Simulation summary

Calculations on the (001) face of V2Cr2C3 (Cmcm) with r2SCAN meta-GGA yield a γ_surf of 2.33 J m-2.
With r²SCAN+rVV10, we obtain for HfSeTe (P3m1) (1.5 GPa) (remark: without LO-TO splitting) a highest optical phonon frequency at Γ of 209 cm-1.
With DFT-LDA, we obtain for TaNbSe (I4mm) a calculated VBM–CBM gap of 0.00 eV.
Calculations on Mg2PdNi (P4/mmm) with WC (remark: doubtful) yield a mean carrier speed at the Fermi energy of 5.692 10⁵ m/s.
Calculations on MgCuAuGa (F-43m) with r2SCAN meta-GGA yield a number of electrons in occupied 4p states per Ga atom of 3.1 and an occupied Ga 4p band center relative to the Fermi level of -3.81 eV.
With SevenNet-0+D3(BJ) (machine-learned potential), we obtain for Be2Zn3Se4Te (R3m) ((11-20) biaxial strain, ε = -2%) a lowest optical-branch frequency at the BZ center (negative for an imaginary mode) of 35.20 cm-1.
With r²SCAN+D3(BJ), we obtain for Hf3SnS7Se (P3m1) a D_calc of 5.832 g/cc, an average distance from each atom to its closest neighbor of 2.553 Å, a unit-cell edge length a of 3.645 Å, a lattice constant c of 23.70 Å and an average Sn-site bond length (6 nearest neighbors) of 2.565 Å.
Calculations on Ti5Si3(10-10) [P63/mcm] deposited on YN(100) [Fm-3m] with r²SCAN+rVV10 yield a minimum distance across the interface d_min of 2.01 Å and an interface dipole Δ of 1.33 eV.